Simulation summary

Q: What does r²SCAN give for orthorhombic AsF$_5$Rb$_2$ (Cmcm)?
A: The calculated energy band gap is 5.69 eV.

Task: estimate the DSH result for monoclinic AlIrLi$_2$O$_4$ (P2/m).
Answer: calculated energy band gap 4.88 eV

Task: estimate the r²SCAN result for orthorhombic FeIr$_3$Zn$_2$ (Cmmm).
Answer: calculated energy band gap 0.00 eV

Task: estimate the r²SCAN result for monoclinic Rb$_2$CmTe$_3$O$_{12}$ (C2/m).
Answer: calculated energy band gap 0.38 eV